* CeTi4S8 in R-3m: r2SCAN energy above hull 9 meV/atom, cohesive energy 5.31 eV/atom, states at Fermi level 0.60 per eV per atom, unenhanced Sommerfeld coefficient 18.3 mJ/(mol K²), density 3.55 g/cm³
* SrPt4Bi12 in Im-3: r²SCAN+rVV10 energy above hull 45 meV/atom, cohesive energy 3.63 eV/atom, states at Fermi level 0.51 per eV per atom, unenhanced Sommerfeld coefficient 20.4 mJ/(mol K²), density 11.45 g/cm³, formation energy with spin-orbit coupling -0.204 eV/atom
* NiPtZn in C2/m: r2SCAN energy above hull 63 meV/atom, cohesive energy 4.29 eV/atom, states at Fermi level 0.52 per eV per atom, unenhanced Sommerfeld coefficient 3.66 mJ/(mol K²), density 13.55 g/cm³, formation energy with spin-orbit coupling -0.344 eV/atom
* Ba2Cu3Si5 in Ibam: r2SCAN energy above hull 81 meV/atom, cohesive energy 4.17 eV/atom, states at Fermi level 0.20 per eV per atom, unenhanced Sommerfeld coefficient 4.8 mJ/(mol K²), density 5.29 g/cm³
* ZrSi2 in Cmmm: r2SCAN energy above hull 102 meV/atom, cohesive energy 5.56 eV/atom, states at Fermi level 0.28 per eV per atom, unenhanced Sommerfeld coefficient 1.98 mJ/(mol K²), density 4.81 g/cm³ [lab value: ZrSi2 (C49, Cmcm): density 4.9 g/cm³ (x-ray)]
* wurtzite-stannite Ag2HgSnSe4: r²SCAN+rVV10 energy above hull 14 meV/atom, cohesive energy 2.93 eV/atom, states at Fermi level 0.004 per eV per atom, unenhanced Sommerfeld coefficient 0.072 mJ/(mol K²), density 6.40 g/cm³, formation energy with spin-orbit coupling -0.264 eV/atom [lab value: density 6.523 g/cm³ (orthorhombic, calculated from X-ray data)]
* Tb3WB7 in Cmcm: r2SCAN (remark: 4f levels left out) energy above hull 0.0 meV/atom, states at Fermi level 0.13 per eV per atom, unenhanced Sommerfeld coefficient 3.4 mJ/(mol K²), density 9.22 g/cm³, formation energy with spin-orbit coupling -0.625 eV/atom
* Rb3Ag2PdF9 in P-3m1: r2SCAN energy above hull 0.0 meV/atom, cohesive energy 3.45 eV/atom, states at Fermi level 0.15 per eV per atom, unenhanced Sommerfeld coefficient 5.2 mJ/(mol K²), density 5.06 g/cm³